Simulation summary

InBiO4 (Cmcm); mBEEF; cell volume per atom 15.6 Å³/atom
Ni5Pt (P2/m); PBEsol; electronic density of states near the Fermi level (within about 0.4 eV) 1.516 states/eV per atom; electron spin polarization in an energy window around E_F -54.73 %; frequency of the highest optical mode at Γ in the computed cell 296.4 cm-1; maximum spin magnetic moment on a single atom 0.685 μ_B